Crystal	Symmetry	Functional	Result
TaSeS₂	P2₁/m	HSE06 with spin-orbit coupling	E_g (HSE06+SOC) 0.00 eV; topological gap (HSE06) 0.00 eV
TlAuS2	I-42d	HSE06 with spin-orbit coupling	E_g (HSE06+SOC) 0.12 eV; signed inversion gap at the HSE06 level (positive if normal, negative if inverted) -1.01 eV; topological gap (HSE06) 0.12 eV